Computed values

We ran DFT (r2SCAN) on monoclinic DyNbO4 (for T = 600 K) and found that its median phonon MFP for thermal transport is 7.6 nm, its median vg of heat-carrying phonons is 2.8 km s⁻¹ and its median τph (heat carriers) is 2.3 ps.
When C12H11NO3 (P-1, #2) is calculated with r²SCAN+rVV10, the G-modulus is 5.8 GPa, the Young's modulus is 15.0 GPa, the Poisson's ratio ν is 0.30, the ρ_calc is 1.50 g/cm³, the bulk modulus (K) is 11.5 GPa and the universal anisotropy index (5G_V/GR + KV/KR − 6) is 3.0.
When CaInI3 (calcium indium iodide) (R3m, #160) is calculated with GW (G0W0 from r²SCAN), the calculated energy gap is 5.28 eV.
We ran DFT-PBEsol on As2PRu3 (Pnma, #62) and found that its heat of formation is -0.42 eV per atom.
When As3Ga4N (P-43m, #215) is calculated with DFT (r2SCAN), the EFG Vzz (Ga) is 0.47 ×10²¹ V/m², the asymmetry parameter η of the Ga EFG tensor is 0.00, the Ga NQCC (absolute value) is 1.95 MHz, the Ga NQR frequency ν_NQR (highest line) is 0.975 MHz, the EFG Vzz (As) is -8.11 ×10²¹ V/m² and the asymmetry parameter η of the As EFG tensor is 0.00.
We ran HSE06+SOC on hole-type charge carriers in Cu3OPSe3 (Cm, #8) and found that its maximum PF/τ at 600 K with a Seebeck coefficient of at least 100 μV/K in magnitude is 11 ×10¹⁰ W/(m K² s).
When Li3Fe2(PO4)3 (R-3) is calculated with r²SCAN+U (remark: without LO-TO splitting), the highest phonon wavenumber at q = 0 (without LO–TO splitting) is 1232 cm^-1.
We ran DFT (r2SCAN) on Ca2HfTiO6 (calcium hafnium titanium oxide) (P21/c, #14) (for T = 300 K) and found that its median phonon MFP for thermal transport is 25 nm, its median vg of heat-carrying phonons is 3.3 km s⁻¹ and its median τph (heat carriers) is 6.1 ps.
We ran AM05 on MgLa2 (C2/c) (remark: doubtful: it includes the strain energy of another functional's geometry) and found that its heat of formation is -0.03 eV per atom.
We ran PET-OMat-S (machine-learned potential) on the Mn-Co-Al compound Mn2CoAl3 (P4/mmm, #123) (+3% equibiaxial strain in (001)) and found that its atomic volume is 12.7 Å3/atom.
When Cu2GeHgS2Te2 (Fmm2, #42) is calculated with hybrid DFT (HSE06), the high-frequency dielectric constant ε∞ is 10.1, the index of refraction is 3.18, the birefringence δ is 0.344, the normal-incidence reflectance below the band gap is 0.271 and the electronic contribution to the polarizability is 34.7 Å³ per formula unit.
When a dilute Al solute in YbPdIn2 (Cmcm) is calculated with DFT (r2SCAN) (remark: it replaces In), the dissolution enthalpy under solute-saturated conditions is 0.30 eV and the relaxation volume ΔV_rel is -6.4 Å³ per solute atom.